Computed values

## Sc2PdSi3 in No. 8
r2SCAN results
ωp: 3.06 eV
vF,rms: 3.85 ×10⁵ m/s
product of electrical resistivity ρ and carrier mean free path λ: 21.3 ×10⁻¹⁶ Ω m²
lowest Drude plasma frequency: 2.42 eV
max. plasma freq.: 3.45 eV
electrical resistivity times electron mean free path (ρ·λ) for transport along the best axis: 16.6 ×10⁻¹⁶ Ω m²